Calculations on PdRb₂Te₂ [Immm] with DFT (PBE) yield a volume of the conventional unit cell of 371.3 Å³, a number of atoms in the cell of 10 and a volume per atom of 37.13 Å³.

With SevenNet-0 (machine-learned potential), we obtain for Hf2ZrNbO8 [P-42m] a unit cell volume of 135.6 Å³ and a number of atoms in the cell of 12.

Calculations on GaRuFe [Amm2] with DFT (PBEsol) yield a unit cell volume (12 atoms) of 149.6 Å³.

With r²SCAN+D3(BJ)-ATM, we obtain for AlIn3N2PAs [P1] a conventional cell volume (8 atoms) of 150.5 Å³ and a volume per atom of 18.81 Å³.

Calculations on Pt₂HfS₅Se [P3m1] with HSE06+D3(BJ) yield a cell volume V (9 atoms) of 169.5 Å³.

With r²SCAN+D3(BJ), we obtain for ordered BeBr₀.₅Cl₁.₅ [Cm] a unit-cell volume of 276.0 Å³, a number of atoms in the cell of 12 and a volume per atom of 23.00 Å³.

With hybrid DFT (HSE06), we obtain for Cu2GeS3 [Imm2] a cell volume of 223.7 Å³, a number of formula units Z of 2 and a volume per atom of 18.64 Å³.

Calculations on magnesium telluride (MgTe) [R3̄m] with r²SCAN+D4 yield a volume of the conventional unit cell (hexagonal axes, Z = 6) of 400.8 Å³.

Calculations on InAlAsBi [Pmm2] with PBE+D3(BJ) yield a volume of the conventional unit cell (4 atoms) of 120.5 Å³.

With DFT (r2SCAN), we obtain for Zn₂Pd₃TiH [Cmmm] a unit cell volume of 180.6 Å³, a number of formula units Z of 2 and a volume per atom of 12.90 Å³.

Calculations on SrRh2Ga2 [P4/nmm] with r²SCAN+SOC yield a volume of the unit cell (Z = 2) of 189.9 Å³ and a volume per atom of 18.99 Å³.

Calculations on CTiO₄ [F4̄3m] with AM05 yield a unit-cell volume of 392.9 Å³ and a number of atoms in the cell of 24.